DFT results

- Y$_2$AuSn [Amm2], Sn 3d core level, reference: white tin, in space group 141: r2SCAN meta-GGA core-level binding energy referenced to the Fermi level 484.30 eV, core-electron binding energy shift (ΔCEBE) -0.60 eV, initial-state shift -0.77 eV, final-state screening contribution to the chemical shift 0.17 eV